When K24Ir8O33 (Fmm2) is calculated with r²SCANh (remark: the magnetic order is undecided), the total magnetic moment per formula unit is 4.00 μB. We ran DFT-PBEsol on RuCo2Cu (Imm2) (remark: another spin order may be lower) and found that its net moment per formula unit is 3.00 μB. We ran r²SCAN+U+rVV10 on FeTe (Cmme) and found that its magnetic moment per formula unit is 0.00 μB. When InAlTe3 (Cc) is calculated with DFT-r2SCAN, the net magnetic moment is 0.00 μB per formula unit. We ran DFT-r2SCAN on WFeGe (F-43m) and found that its magnetic moment is 0.00 μB/formula unit. We ran r²SCAN+U on Rb2Zn3PuF12 (C2/m) and found that its net moment per formula unit is 4.00 μB. We ran r²SCAN+rVV10 on BaCrCl4 (I4/mcm) and found that its total moment μ_tot is 0.00 μB per formula unit. When Th2ZnGa3 (Fmmm) is calculated with DFT-r2SCAN, the total spin moment per formula unit is 0.00 μB. We ran DFT-r2SCAN on Pt8In2P (P4/mmm) and found that its magnetic moment is 0.00 μB per formula unit. When KMnPO4 (P-1) is calculated with DFT-r2SCAN, the net moment is 0.00 μB/formula unit. When Au3CoNi2O6 (C2/m) is calculated with DFT-HSE06 (remark: not the ground state), the total magnetization per formula unit is 3.82 μB. We ran DFT-r2SCAN on La3WN5 (Amm2) and found that its net magnetic moment is 0.00 μB/formula unit. When calcite-type AlBO3 (R-3c) is calculated with DFT-r2SCAN, the magnetic moment per formula unit is 0.00 μB. When L12 MnPt3 (Pm-3m) is calculated with DFT-PBE, the total magnetic moment is 4.23 μB/formula unit. We ran r²SCAN+rVV10 on AgFeSe2 (P-4m2) and found that its magnetic moment per formula unit is 0.00 μB. When Ba2UNpO6 (C2/m) is calculated with r²SCAN+U, the magnetic moment per formula unit is 0.00 μB.